## CsSrIrCl₆ [P312]
r2SCAN+rVV10 results
distance to the convex hull: 89 meV atom⁻¹
cohesive energy per atom: 3.80 eV atom⁻¹
D$_{calc}$: 3.42 g/cm3
ΔH$_{f}$ (incl. SOC): -1.784 eV atom⁻¹

## CaTi(SO4)3 [R3c]
r2SCAN + SOC results
SOC-induced valence-band spin splitting: 0.00 meV
CB spin splitting: 0.00 meV

## MnInIBr$_{4}$ [C2/m, #12]
r2SCAN+U+rVV10 results
occupied I 5p band centre relative to the VBM: -1.26 eV
number of electrons in occupied 4p states per Br atom: 5.4
occupied Br 4p band centre relative to the VBM: -1.93 eV

## Ca$_{2}$Pt$_{3}$CuSn$_{4}$ [P-4m2, #115]
r²SCAN results
number of electrons in occupied 5d states per Pt atom: 9.1
occupied Pt 5d band center relative to the Fermi level: -3.62 eV
number of electrons in occupied 3d states per Cu atom: 9.8
occupied Cu 3d band center relative to the Fermi level: -3.13 eV
number of electrons in occupied 5s states per Sn atom: 1.5
occupied Sn 5s band center relative to the Fermi level: -7.85 eV

## ZrRh$_{2}$Li [P4/mmm, #123], [110], [001] shear strain component = +3.6%
HSE12 results
lowest optical phonon frequency at Γ (imaginary shown as negative): 131.6 cm^-1

## K$_{6}$CoSe$_{4}$ [P6$_{3}$mc, #186]
r²SCAN results
net magnetization: 0.0 μB per atom

## Ta$_{4}$GeC$_{2}$ [Cmcm, #63]
r²SCAN results
g(E$_{F}$): 0.34 per eV per atom

## KSrCu$_{2}$Cl$_{6}$ [P-1, #2]
r2SCAN+rVV10 results
magnetization: 0.040 T
spin polarisation at the Fermi level: -100 %

## GeV2O6 [P-1], at 600 K
r2SCAN+U results
100 × F$_{cubic}$/F$_{harmonic}$ at classical thermal displacements: 20
percentage of the inverse lifetime of heat-carrying phonons due to four-phonon collisions: 8
coherence contribution to lattice thermal conductivity in percent: 12

## GaP(110)/cubic GaN(110) interface
r2SCAN+rVV10 results
W$_{sep}$: 1.70 J/m²
closest atomic contact across the interface: 1.77 Å
interface dipole: 0.404 eV

## NaSrTlCl6 [P312]
HISS results
calculated lowest direct band-gap energy E$_{dir}$: 3.987 eV

## BaMnB$_{2}$O$_{5}$ [P2$_{1}$/c, #14], at a temperature of 600 K
r2SCAN+U results
phonon frequency below which 50% of the heat is carried for a grain size of 100 nm: 50 cm^-1
phonon frequency below which 90% of the heat is carried for a grain size of 100 nm: 155 cm^-1